Simulation summary

formula; space group; theory; valence spin splitting [meV]; valence spin splitting coefficient α [eV Å]; conduction spin splitting [meV]; conduction spin splitting coefficient α [eV Å]
La6N3S4Cl; Pnma, No. 62; r²SCAN + SOC; 0.00; 0.00; 0.00; 0.00